DFT results

Rb2KBi in P6_3/mmc, temperature: 600 by self-consistent phonons (a learned potential corrected by r2SCAN+rVV10, on DFT's structure as the potential relaxed it when warm) → minimum static SCPH frequency in the supercell at 600 K with a machine-learned potential corrected to r2SCAN 12 cm⁻¹, static ω of the softest cell-doubling phonon (T = 600 K, SCPH, r²SCAN-corrected ML potential) 15 cm⁻¹, lowest static optical phonon frequency at Γ (SCPH, r²SCAN-corrected potential, 600 K) 25 cm⁻¹, anharmonicity score σ^A at 600 K from SCPH using an r2SCAN+rVV10-corrected MLIP 0.45, F_vib(600 K, SCPH, r2SCAN-corrected MLIP) -306.4 meV atom⁻¹, vibrational entropy at 600 K by SCPH in a potential corrected to r2SCAN 296.8 J/(mol K)